DFT results

At the DFT (r2SCAN) level, LaMgZn11 (C2/m) shows a bare Drude plasma energy of 5.22 eV, a lowest principal unscreened plasma frequency of 4.56 eV, a ħω of the lowest plasmon of 12.16 eV, a localized surface plasmon resonance quality factor −ε_1/ε_2 at 633 nm of 0.48, an absorptance averaged over the solar spectrum in the opaque limit of 28 % and a light transmittance τ_v of a 10 nm layer of 12 %.